DFT results

At the PBEsol level, rhombohedral HfZrAsP (space group R3m) shows a heat of formation of -1.3 eV atom⁻¹.